First-principles data

| compound | symmetry | system | theory | remark | ΔHf (EF = E_VBM + Eg/2) [eV] |
|---|---|---|---|---|---|
| Ag₂MgSnS₄ | P4̄2m | F_S defect, in the growth limit that most favours this defect | r2SCAN with HSE06 band edges | further charges may be stable | 1.61 |